First-principles data

We ran AMSET without the carriers' screening of phonons (r2SCAN's bands fitted to HSE06's, with spin-orbit coupling) on TiFeIrAl in F-43m (temperature: 300, bands: hse06, carriers: electrons, doping: 19) and found that its S (AMSET, n_e = 10¹⁹ cm⁻³, T = 300 K) is -372 μV K⁻¹, its AMSET power factor at room temperature and optimal electron doping is 111.3 μW/(cm K²), its n-type PF_max at room temperature (AMSET, best axis) is 111.3 μW/(cm K²), its n-type power factor anisotropy at room temperature (AMSET, best-axis peak over worst-axis value at the same doping) is 1.0 and its maximum n-type thermoelectric figure of merit at room temperature for an assumed κ_L is 0.93. When ScTi2VO6 in #146 (R3-ordered, unlike-pair fraction 62%) is calculated with DFT (r2SCAN), the net magnetization is 0.31 μB per atom. When KYIn2I6 in #146 is calculated with SevenNet-l3i5 (machine-learned potential), the mean atomic volume is 51.8 A^3/atom. When Er2Si2O7 in #14 is calculated with r2SCAN shifted to the HSE06 gap, the refractive index extrapolated to infinite wavelength is 1.71, the ε_∞ is 2.94, the real part of the complex refractive index at 589 nm is 1.73, the Δn (long-wavelength limit) is 0.046, the double refraction for 589 nm light is 0.047 and the Abbe number is 67. We ran DFT (PBEsol) on Cu4MnNiGe2S8 in Amm2 and found that its net magnetization is 0.34 μB per atom. We ran DFT (r2SCAN) on BaSrRh2Sn2 in #99 and found that its mean atomic volume is 27.7 A^3/atom. When V3Ge5 in #52 is calculated with DFT (r2SCAN), the net magnetization is 0.05 μB per atom. When AgInGeS4 in #82 is calculated with DFT (PBEsol), the calculated E_gap is 1.52 eV. When Ba2CePtO6 in #225 is calculated with DFT (r2SCAN), the nearest-neighbour Pt–O distance is 2.01 Å, the nearest-neighbour Ce–O distance is 2.21 Å and the nearest-neighbour Ba–O distance is 2.98 Å. We ran PBEsol+SOC on YbMn2Ge2(100) in #139 (film thickness 5.8 Å) and found that its surface formation energy is 1.75 J/m^2. When Mg2Au6Sn in C2/m is calculated with DFT (r2SCAN), the calculated fundamental gap including spin–orbit effects is 0.00 eV. When Nb2Mo5 in #12 is calculated with PET-OMAD-S (machine-learned potential), the bulk modulus B_0 is 229 GPa. When LaPd12 in #139 is calculated with DFT (r2SCAN), the Drude plasma energy ħΩ_p is 3.19 eV, the Fermi velocity v_F (rms) is 2.18 ×10⁵ m/s, the ρλ is 12.6 ×10⁻¹⁶ Ω m², the smallest principal plasma frequency is 2.86 eV, the highest plasma frequency ω_p in any direction is 3.76 eV and the resistivity × MFP along the best axis is 9.44 ×10⁻¹⁶ Ω m². We ran r2SCAN+rVV10 on In2SnTe in #160 and found that its crystal density is 5.48 g cm⁻³, its decomposition energy ΔE_d (compound minus competing phases) is 62 meV/atom, its atomisation energy per atom is 2.97 eV atom⁻¹ and its density of states at the Fermi energy is 0.12 per eV per atom. We ran DFT (r2SCAN) on TiAg4Zn5 in #123 and found that its perceptual lightness L* is 85, its CIE a* is -3, its b* is 4 and its C*_ab is 5. When Ba2PtZnN in #123 is calculated with DFT (PBEsol), the lowest optical-branch frequency at the BZ center (negative for an imaginary mode) is 36.35 cm⁻¹.